DFT results

Within PW91, Ni3Fe [R-3m] is found to have a magnetic moment of 4.47 μB per formula unit. NiCoHfSi2 [I-4m2, no. 119] was studied in GGA-PBEsol (remark: other calculations of this phase find no net moment), where its magnetic moment equals 0.68 μB per formula unit. Within r²SCAN, Ru2TiLi [Fm-3m, no. 225] is found to have a magnetic moment of 0.00 μB per formula unit. Mn2CrSe6 [C2/m] was studied in HSE, where its magnetic moment equals 8.28 μB per formula unit.